Formula  Space group  Functional  Volume of the conventional unit cell (12 atoms) [Å³]
orthorhombic GeSnO<sub>4</sub>  Cmmm  WC  133.3